DFT results

| Crystal | Symmetry | Theory | Remark | Pugh ratio (K/G) | Longitudinal speed of sound [km s⁻¹] | Sound velocity v<sub>T</sub> (shear mode) [km s⁻¹] | Average speed of sound [km s⁻¹] | Debye characteristic temperature [K] | Lower limit of lattice thermal conductivity [W m-1 K-1] |
|---|---|---|---|---|---|---|---|---|---|
| ordered YSb<sub>0.8</sub>P<sub>0.2</sub> | I4/mmm | r2SCAN+rVV10 | metallic, and in good metals electrons carry most of the heat | 1.57 | 4.74 | 2.78 | 3.08 | 302 | 0.62 |
| LaRhPdSnAs | P4/nmm | r²SCAN | metallic, and in good metals electrons carry most of the heat | 3.48 | 4.28 | 1.95 | 2.20 | 238 | 0.60 |
| C<sub>25</sub>H<sub>32</sub>N<sub>2</sub>O<sub>7</sub> | P1 | r2SCAN+rVV10 | - | 2.09 | 3.44 | 1.86 | 2.07 | 300 | 0.94 |
| Ir<sub>2</sub>MnAl | P4/mmm | r²SCAN | metallic, and in good metals electrons carry most of the heat | 2.05 | 5.20 | 2.83 | 3.15 | 392 | 1.1 |
| HfZr3C2Se2 | P3m1 | r²SCAN | metallic, and in good metals electrons carry most of the heat | 1.43 | 6.22 | 3.74 | 4.14 | 485 | 1.2 |
| Y2ScSi2 | P4/mbm | r²SCAN | metallic, and in good metals electrons carry most of the heat | 1.31 | 6.48 | 3.99 | 4.40 | 465 | 1.0 |
| Rh<sub>3</sub>Te<sub>4</sub> | Fd-3m | r²SCAN | metallic, and in good metals electrons carry most of the heat | 5.62 | 3.94 | 1.49 | 1.70 | 176 | 0.47 |
| C<sub>18</sub>H<sub>26</sub>Lu<sub>2</sub>N<sub>2</sub>O<sub>20</sub> | P-1 | r2SCAN+rVV10 | - | 2.07 | 3.50 | 1.90 | 2.12 | 297 | 0.90 |
| ordered Ba<sub>0.125</sub>Sr<sub>0.375</sub>Ca<sub>0.5</sub> | Pmn2<sub>1</sub> | r²SCAN | metallic, and in good metals electrons carry most of the heat | 2.27 | 3.05 | 1.61 | 1.80 | 144 | 0.25 |
| K<sub>3</sub>Ta<sub>2</sub>AsS<sub>11</sub> | Cc | r²SCAN | - | 1.69 | 2.99 | 1.72 | 1.91 | 193 | 0.41 |
| Sm<sub>7</sub>Rh<sub>3</sub> | P6<sub>3</sub>mc | r²SCAN | metallic, and in good metals electrons carry most of the heat | 2.69 | 3.09 | 1.54 | 1.73 | 171 | 0.38 |
| MgPtIrO<sub>6</sub> | P-31c | r²SCAN | - | 2.02 | 5.09 | 2.78 | 3.10 | 414 | 1.2 |